First-principles data

| crystal | space group | system | theory | remark | defect formation energy at mid-gap [eV] |
|---|---|---|---|---|---|
| K2Si2O5 | Cc | Ba on K's site, site 4a at 0 0.01 0, in the growth that favours it most | r2SCAN with HSE06 band edges | further charges may be stable | -0.84 |